Calculated properties

| Crystal | Space group | Method | Energy above the convex hull [meV atom⁻¹] | E_coh [eV/atom] | Electronic density of states at the Fermi level N(E_F) [per eV per atom] | Unrenormalized Sommerfeld coefficient γ_0 [mJ/(mol K²)] | Density [g/cc] | E_form (SOC) [eV/atom] |
|---|---|---|---|---|---|---|---|---|
| intermetallic La2NiCuBi4 | P-4m2 | r²SCAN+rVV10 | 24 | 4.10 | 0.46 | 8.72 | 9.83 | -0.625 |
| Ca2Ge2Bi | Cmmm | r²SCAN+rVV10 | 63 | 3.68 | 0.35 | 4.10 | 5.63 | -0.656 |